Ba-La compound BaLa₃ (space group R-3m) / AM05 / enthalpy of formation: 0.07 eV/atom
cesium mercury platinum bromide Cs₂Hg₂PtBr₈ (space group C2/m) / r2SCAN+rVV10 / enthalpy of formation: -0.99 eV/atom
Au-Pt-Al compound Au₂PtAl (space group P4mm) / r2SCAN meta-GGA / enthalpy of formation: -0.44 eV/atom
B₂NAs (space group Pmn2₁) / r2SCAN meta-GGA / enthalpy of formation: 0.01 eV/atom